Calculated properties

According to r²SCAN, RuNa4H6 (R-3c, #167) has an optical permittivity ε_opt of 3.48, an ionic contribution to the dielectric constant of 6.63, a real part of the refractive index of 1.87, a birefringence Δn of 0.015, a sub-gap reflectivity R of 0.091 and an electronic polarisability of 14.4 Å³ per formula unit. At the HSE level, AuBaTeF (P4/nmm, #129) shows an optical permittivity ε_opt of 6.90, a real part of the refractive index of 2.63, a birefringence Δn of 0.573, a sub-gap reflectivity R of 0.201 and an electronic polarisability of 15.1 Å³ per formula unit. At the HSE level, VCr4CuSe8 (F-43m, #216) shows an optical permittivity ε_opt of 12.4, a real part of the refractive index of 3.52, a birefringence Δn of 0.000, a sub-gap reflectivity R of 0.311 and an electronic polarisability of 54.9 Å³ per formula unit. According to r2SCAN and HSE06, PtCuF6 (P-1, #2) has an optical permittivity ε_opt of 2.95, an ionic contribution to the dielectric constant of 2.08, a real part of the refractive index of 1.72, a birefringence Δn of 0.048, a sub-gap reflectivity R of 0.070 and an electronic polarisability of 9.09 Å³ per formula unit. According to HSE, Y6SeO12 (R-3, #148) has an optical permittivity ε_opt of 3.77, a real part of the refractive index of 1.94, a birefringence Δn of 0.022, a sub-gap reflectivity R of 0.102 and an electronic polarisability of 28.7 Å³ per formula unit. According to r2SCAN and r2SCAN+rVV10, CaSb2F12 (P-1, #2) has an optical permittivity ε_opt of 2.06, an ionic contribution to the dielectric constant of 2.74, a real part of the refractive index of 1.44, a birefringence Δn of 0.004, a sub-gap reflectivity R of 0.032 and an electronic polarisability of 13.3 Å³ per formula unit. According to HSE, Ba3Li4As4 (Immm, #71) has an optical permittivity ε_opt of 8.41, a real part of the refractive index of 2.90, a birefringence Δn of 0.067, a sub-gap reflectivity R of 0.237 and an electronic polarisability of 45.5 Å³ per formula unit. According to r2SCANh, GaInMgO4 (R3m, #160) has an optical permittivity ε_opt of 3.51, a frequency of the softest optical mode at the Brillouin-zone center of 106 1/cm and a maximum phonon frequency ω_max at Γ (with NAC) of 698 1/cm.